First-principles data

Calculations on U$_{6}$O$_{11}$ [#8] with HSE yield a calculated bandgap energy of 0.63 eV.
Calculations on PaIr$_{3}$(100) (Pm-3m) on FeB(210) (Pnma) with r²SCAN+rVV10 yield a work per unit area to separate the interface into two free surfaces of 4.84 J/m^2, a shortest nearest-neighbor distance across the interface of 2.04 Å and a ΔΦ (PaIr$_{3}$ relative to FeB) of 0.05 eV.